TiVC (space group I-42d) by LDA => cell volume (Z = 8) 276.2 Å³
hexagonal Te2 Ti1 (space group #194) by rVV10 => unit cell volume 168.0 Å³, number of formula units Z 2, volume per atom 27.99 Å³
Sc2NiZn (space group Fm-3m) by BLYP => unit-cell volume (Z = 4) 286.8 Å³
CsRbCuBr4 (space group P21) by r2SCAN+U+rVV10 => volume of the conventional unit cell (14 atoms) 481.2 Å³, volume per atom 34.37 Å³